When SrTiO$_{3}$ (100) (Pm$\bar{3}$m) grown on C (100) (Fd$\bar{3}$m) is calculated with r²SCAN+rVV10, the minimum atom–atom distance between film and substrate is 1.41 Å.

We ran r²SCAN+rVV10 on C (111) (Fd$\bar{3}$m) grown on CaPtF$_{6}$ (12$\bar{3}$2) (R$\bar{3}$) and found that its minimum atom–atom distance between film and substrate is 1.39 Å.

We ran r²SCAN+rVV10 on CoGe (001) (C2/m) grown on Pb$_{2}$ZrTiO$_{6}$ (110) (I4mm) [perovskite (100)] and found that its minimum atom–atom distance between film and substrate is 1.84 Å.

We ran r²SCAN+rVV10 on Ti$_{3}$O (0001) (P$\bar{3}$1c) grown on GeSb$_{2}$Te$_{4}$ (0001) (R$\bar{3}$m) and found that its minimum atom–atom distance between film and substrate is 2.67 Å.

We ran r²SCAN+rVV10 on F-43m GaAs(100) on Fd-3m C(100) and found that its minimum atom–atom distance between film and substrate is 1.99 Å.

We ran r²SCAN+rVV10 on P-421c Pd4S(110) on Fm-3m LiF(100) and found that its minimum atom–atom distance between film and substrate is 2.25 Å and its interface dipole is 1.24 eV.

We ran r²SCAN+rVV10 on CoGe$_{2}$ (110) (Cmce) grown on BeTe (110) (F$\bar{4}$3m) and found that its minimum atom–atom distance between film and substrate is 2.27 Å and its interface dipole is -0.0339 eV.

We ran r²SCAN+rVV10 on TiSi$_{2}$ (010) (Fddd) grown on AuSn (0001) (P6$_{3}$/mmc), fit 3 and found that its minimum atom–atom distance between film and substrate is 2.47 Å.

We ran r²SCAN+rVV10 on Fm-3m Co2MnSi(110) on P-4m2 AlInP2(100) [zincblende (110)] and found that its minimum atom–atom distance between film and substrate is 2.21 Å and its interface dipole is 0.32 eV.

We ran r²SCAN+rVV10 on TiC (100) (Fm$\bar{3}$m) grown on Bi$_{2}$Se$_{3}$ (0001) (R$\bar{3}$m) and found that its minimum atom–atom distance between film and substrate is 3.01 Å and its interface dipole is -0.25 eV.

When ScAl$_{3}$ (111) (Pm$\bar{3}$m) grown on Li$_{2}$O (111) (Fm$\bar{3}$m) is calculated with r²SCAN+rVV10, the minimum atom–atom distance between film and substrate is 2.04 Å and the interface dipole is 3.29 eV.

When Y$_{3}$Al$_{5}$O$_{12}$ (110) (Ia$\bar{3}$d) grown on ZnTe (110) (F$\bar{4}$3m) is calculated with r²SCAN+rVV10, the minimum atom–atom distance between film and substrate is 1.92 Å.

We ran r²SCAN+rVV10 on AlTi$_{4}$N$_{3}$ (0001) (P6$_{3}$/mmc) grown on HfZrO$_{4}$ (001) (P$\bar{1}$) [baddeleyite (001)] and found that its minimum atom–atom distance between film and substrate is 1.87 Å and its interface dipole is 0.87 eV.

When CdS (100) (F$\bar{4}$3m) grown on GaAs (100) (F$\bar{4}$3m), fit 2 is calculated with r²SCAN+rVV10, the d$_{min}$ across the interface is 2.40 Å.

When Ta (110) (Im$\bar{3}$m) grown on ZnPtF$_{6}$ (01$\bar{1}$2) (R$\bar{3}$) is calculated with r²SCAN+rVV10, the minimum atom–atom distance between film and substrate is 2.06 Å and the interface dipole is -1.65 eV.

When Ta (110) (Im$\bar{3}$m) grown on ThS$_{2}$ (001) (Pnma) is calculated with r²SCAN+rVV10, the minimum atom–atom distance between film and substrate is 2.47 Å and the interface dipole is 1.40 eV.